Computed values

Within PBE+U, Sr2CaMn3O9 (Fmm2) is found to have a volume of the unit cell (Z = 8) of 1369 Å³. NbVMn2 (Cmmm) was studied in DFT-PBEsol (remark: doubtful: it relaxed to a cell whose proportions differ from the given one's by over 8%), where its volume of the unit cell (8 atoms) equals 101.4 Å³. Al2 As1 In2 Sb3 (P-4m2) was studied in rev-vdW-DF2, where its volume of the unit cell equals 252.7 Å³, its number of atoms in the cell equals 8 and its volume per atom equals 31.59 Å³. Within DFT-r2SCAN, Ga1 Nb1 Rh2 (I4/mmm) is found to have a volume of the unit cell (8 atoms) of 117.7 Å³. O8 Sr3 Ta2 (R-3m) was studied in MS2, where its volume of the unit cell (hexagonal axes, 39 atoms) equals 614.6 Å³ and its volume per atom equals 15.76 Å³. Within DFT-HSE06, ZnCu2SiS4 (Pmn21) is found to have a volume of the unit cell (Z = 2) of 293.2 Å³ and a volume per atom of 18.32 Å³. Ce4 F24 Na4 Rb7 Sn1 (P1) was studied in r2SCAN+U, where its volume of the unit cell equals 737.6 Å³, its number of formula units Z equals 1 and its volume per atom equals 18.44 Å³. C14 Ge1 Hf21 Sb10 Sn3 Tl1 (R3) was studied in DFT-r2SCAN, where its volume of the unit cell (hexagonal axes, Z = 3) equals 3135 Å³.